Computed values

DFT (r2SCAN) run on lanthanum yttrium bismuth antimonide (La₄Y₄BiSb₃) (space group I4mm, tetragonal) finished: formation energy = -0.99 eV per atom
DFT (r2SCAN) run on Sr2VH6 (space group Fm-3m) finished: calculated band gap = 1.99 eV